Simulation summary

MnAlCm<sub>3</sub>S<sub>7</sub> in No. 173 | DFT (r2SCAN) | average volume of manganese atoms by Bader partitioning: 10.7 Å^3 | average volume of aluminum atoms by Bader partitioning: 5.0 Å^3 | average Bader volume of Cm: 19.3 Å^3 | average volume of sulfur atoms by Bader partitioning: 26.5 Å^3